{"compound": "Cs2GaNpCl6", "space_group": "Fm-3m", "method": "r²SCAN+rVV10", "calculated bandgap [eV]": 1.88}
{"compound": "ordered GaAs0.25P0.75", "space_group": "P-43m", "method": "r2SCAN", "remark": "signs depend on the cell's orientation", "Pockels coefficient r41 [pm/V]": 1.56}
{"compound": "NaEuHgSb", "space_group": "F-43m", "method": "r²SCAN+rVV10", "E_VBM − E_VBM(opposite spin) [eV]": 0.62, "energy separation between the spin-up and spin-down conduction band minima [eV]": 0.24}
{"compound": "K2Cu2MnBr6", "space_group": "C2/m", "method": "r²SCAN+U+rVV10", "energy offset ΔE to the next same-spin valence band [eV]": 0.05}